Simulation summary

We ran DFT-r2SCAN on Ga2GeNb5 (space group I4/mcm) and found that its convex hull distance ΔE_hull is 0.0 meV/atom, its energy of cohesion is 5.69 eV per atom, its Fermi-level density of states is 0.43 per eV per atom, its bare Sommerfeld coefficient is 8.16 mJ/(mol K²) and its density is 8.34 g/cc.

When FIrSe2 (space group R3m) is calculated with r²SCAN+rVV10, the heat capacity at 50 K and constant volume is 25.2 J/(mol K), the heat capacity at 100 K and constant volume is 56.8 J/(mol K), the heat capacity at 200 K and constant volume is 82.4 J/(mol K), the heat capacity at 298 K and constant volume is 90.4 J/(mol K), the heat capacity at 600 K and constant volume is 97.2 J/(mol K) and the heat capacity at 1000 K and constant volume is 98.8 J/(mol K).

When N2SeTh2 (space group P-3m1) is calculated with DFT-r2SCAN, the vibrational entropy S_vib at T = 50 K is 14.0 J/(mol K), the vibrational entropy S_vib at T = 100 K is 46.5 J/(mol K), the vibrational entropy S_vib at T = 200 K is 100.5 J/(mol K), the vibrational entropy S_vib at T = 298 K is 141.0 J/(mol K), the vibrational entropy S_vib at T = 600 K is 221.0 J/(mol K) and the vibrational entropy S_vib at T = 1000 K is 283.0 J/(mol K).

We ran DFT-r2SCAN on Co3RuSc2 (space group P6_3/mmc) and found that its convex hull distance ΔE_hull is 6 meV/atom, its energy of cohesion is 5.07 eV per atom, its Fermi-level density of states is 0.81 per eV per atom, its bare Sommerfeld coefficient is 11.46 mJ/(mol K²) and its density is 7.10 g/cc.

We ran PBEsol+DMFT on Hf2VIn (space group P4/mmm) and found that its linear specific heat coefficient γ is 17.036 mJ/(mol K²).

When Ca2Pd3RhSb4 (space group P-4m2) is calculated with DFT-r2SCAN, the convex hull distance ΔE_hull is 79 meV/atom, the energy of cohesion is 3.94 eV per atom, the Fermi-level density of states is 0.54 per eV per atom, the bare Sommerfeld coefficient is 12.6 mJ/(mol K²), the density is 7.34 g/cc and the DFT+SOC formation energy is -0.722 eV per atom.

When Cu2Te2Y5 (space group Cmce) is calculated with r²SCAN+rVV10, the convex hull distance ΔE_hull is 28 meV/atom, the energy of cohesion is 4.68 eV per atom, the Fermi-level density of states is 0.67 per eV per atom, the bare Sommerfeld coefficient is 14.31 mJ/(mol K²), the density is 5.93 g/cc and the DFT+SOC formation energy is -0.791 eV per atom.

We ran DFT-r2SCAN on InPd9Ti2 (space group P4/mmm) and found that its convex hull distance ΔE_hull is 0.0 meV/atom, its energy of cohesion is 4.68 eV per atom, its Fermi-level density of states is 0.30 per eV per atom, its bare Sommerfeld coefficient is 8.5 mJ/(mol K²) and its density is 10.66 g/cc.

We ran DFT-r2SCAN on CoMoV2 (space group P4/mmm) and found that its convex hull distance ΔE_hull is 40 meV/atom, its energy of cohesion is 5.03 eV per atom, its Fermi-level density of states is 0.66 per eV per atom, its bare Sommerfeld coefficient is 6.20 mJ/(mol K²) and its density is 8.10 g/cc.

We ran DFT-r2SCAN on Al2Ga3InN6 (space group Pmm2) and found that its lowest zone-center optical phonon frequency (negative if imaginary) is 100.0 cm⁻¹, its coefficient of linear expansion at 300 K averaged over the three principal axes is 3.388 ppm/K, its Grüneisen coefficient at a temperature of 300 K is 0.793, its isobaric heat capacity at 300 K is 205.1 J/(mol K) and its entropy (298.15 K) is 183.4 J/(mol K).

We ran DFT-r2SCAN on HoTl (space group Pm-3m) and found that its vibrational entropy S_vib at T = 50 K is 27.4 J/(mol K), its vibrational entropy S_vib at T = 100 K is 55.6 J/(mol K), its vibrational entropy S_vib at T = 200 K is 88.2 J/(mol K), its vibrational entropy S_vib at T = 298 K is 107.8 J/(mol K), its vibrational entropy S_vib at T = 600 K is 142.6 J/(mol K) and its vibrational entropy S_vib at T = 1000 K is 168.0 J/(mol K).

We ran DFT-r2SCAN on AsMnMo (space group F-43m) and found that its convex hull distance ΔE_hull is 221 meV/atom, its energy of cohesion is 4.01 eV per atom, its Fermi-level density of states is 0.13 per eV per atom, its bare Sommerfeld coefficient is 0.93 mJ/(mol K²) and its density is 8.50 g/cc.